First-principles data

[DFT (r2SCAN)] orthorhombic CoMn3Ta4 (space group Pmmm): unit cell volume = 113.7 Å³, number of formula units Z = 1
[optPBE-vdW] tetragonal Ge3Sn (space group P-4m2): volume of the conventional unit cell = 108.8 Å³, number of formula units Z = 1
[DFT-PBEsol] orthorhombic Al4Cu2Ni (space group Cmmm): unit cell volume (Z = 2) = 190.6 Å³
[hybrid DFT (HSE06)] cubic Fe8Mn3Si5 (space group Pm-3m): unit cell volume (16 atoms) = 168.8 Å³